compound	functional	remark	result
amorphous Fe49Co27Ta18B6	r2SCAN	a learned potential made the glass	harmonic cV at 100 K 0.181 J/(g K); harmonic cV at 150 K 0.238 J/(g K); harmonic cV at 200 K 0.268 J/(g K); harmonic cV at 250 K 0.285 J/(g K); harmonic cV at 300 K 0.296 J/(g K); harmonic cV at 400 K 0.307 J/(g K)
amorphous La61Al39 oxynitride with 49% N	r2SCAN+rVV10	a learned potential made the glass	harmonic cV at 100 K 0.172 J/(g K); harmonic cV at 150 K 0.247 J/(g K); harmonic cV at 200 K 0.303 J/(g K); harmonic cV at 250 K 0.345 J/(g K); harmonic cV at 300 K 0.375 J/(g K); harmonic cV at 400 K 0.414 J/(g K)
amorphous In/W-doped SnO2 (12 cation % In and 8 cation % W)	r2SCAN+rVV10	a learned potential made the glass	harmonic cV at 100 K 0.153 J/(g K); harmonic cV at 150 K 0.227 J/(g K); harmonic cV at 200 K 0.286 J/(g K); harmonic cV at 250 K 0.330 J/(g K); harmonic cV at 300 K 0.363 J/(g K); harmonic cV at 400 K 0.406 J/(g K)
amorphous arsenic-antimony-tellurium-selenium (22 at.% As, 22 at.% Sb, 32 at.% Te and 24 at.% Se)	r2SCAN+rVV10	a learned potential made the glass	harmonic cV at 500 K 0.239 J/(g K); harmonic cV at 600 K 0.240 J/(g K)
amorphous Nb92La8 oxide	r2SCAN+rVV10	a learned potential made the glass	harmonic cV at 100 K 0.199 J/(g K); harmonic cV at 150 K 0.297 J/(g K); harmonic cV at 200 K 0.372 J/(g K); harmonic cV at 250 K 0.428 J/(g K); harmonic cV at 300 K 0.470 J/(g K); harmonic cV at 400 K 0.525 J/(g K)
amorphous As38Ge31Se31	r2SCAN+rVV10	a learned potential made the glass	harmonic cV at 100 K 0.220 J/(g K); harmonic cV at 150 K 0.269 J/(g K); harmonic cV at 200 K 0.292 J/(g K); harmonic cV at 250 K 0.305 J/(g K); harmonic cV at 300 K 0.312 J/(g K); harmonic cV at 400 K 0.320 J/(g K)
amorphous C:H (30 at.% H, ρ = 2.425 g/cm³)	r2SCAN+rVV10	a learned potential made the glass; the glass is under strong stress	harmonic cV at 100 K 0.109 J/(g K); harmonic cV at 150 K 0.253 J/(g K); harmonic cV at 200 K 0.425 J/(g K); harmonic cV at 250 K 0.612 J/(g K); harmonic cV at 300 K 0.801 J/(g K); harmonic cV at 400 K 1.16 J/(g K)
amorphous germanium-tellurium-selenium-sulfur (20 at.% Ge, 50 at.% Te, 25 at.% Se and 5 at.% S)	r2SCAN+rVV10	a learned potential made the glass	harmonic cV at 500 K 0.246 J/(g K); harmonic cV at 600 K 0.247 J/(g K)